| Crystal | Space group | Method | Position of the strongest infrared absorption band [cm^-1] | Band strength A of the most intense IR absorption [km/mol] | Total infrared intensity [km/mol] | Highest polar LO phonon frequency [cm^-1] |
|---|---|---|---|---|---|---|
| MnCr2GeSe6 | R3, no. 146 | r2SCAN+U and HSE06 | 258 | 722 | 2674 | 272 |
| MgCd4Se5 | I-4, no. 82 | r2SCAN+rVV10 and r2SCAN | 171 | 529 | 1798 | 296 |
| LaVF5 | C2/c, no. 15 | r2SCAN+U and HSE06 | 446 | 739 | 2039 | 591 |
| Ba2NCl | R-3m, no. 166 | r2SCAN+rVV10 and r2SCAN | 155 | 1507 | 3016 | 421 |
| As2Se3 | C2/m, no. 12 | r2SCAN+rVV10 and r2SCAN | 91 | 1113 | 2858 | 255 |
| BaAl2Cl8 | P2/c, no. 13 | r2SCAN+rVV10 and r2SCAN | 495 | 663 | 2071 | 537 |
| Ag2Al2Te3S | C2, no. 5 | r2SCAN+rVV10 and r2SCAN | 405 | 711 | 2215 | 434 |
| La2InGaO6 | P21/c | r2SCAN | 340 | 1344 | 8583 | 621 |
| MgCd4O5 | I4/mmm | r2SCAN | 311 | 2248 | 6321 | 613 |